Th2Hg3Sn3 in Pmmm | Ziman's formula (on r2SCAN's electron-phonon coupling, with PBEsol's spin-orbit correction) | temperature coefficient of the phonon-limited resistivity at 300 K (r2SCAN, with any spin-orbit correction) 0.339 % per K